Computed values

Task: estimate the HSE06 result for substitutional C on the N site (C(N)) in SrNH (space group Pnma, #62).
Answer: transition level above valence band (+3/+2) 0.92 eV, transition level below conduction band (+3/+2) 2.25 eV, transition level above valence band (0/-1) 1.67 eV and transition level below conduction band (0/-1) 1.50 eV